DFT results

Compound & Symmetry & Method & Remark & Result \\
\hline
Ca₂Zn₃In & Cm & r2SCAN & - & 46 component of the elastic stiffness tensor in Voigt notation 6.4 GPa \\
Hf₅TiSi₆ & C2 & LAK & doubtful: it includes the strain energy of another functional's geometry & E_form -0.74 eV atom⁻¹ \\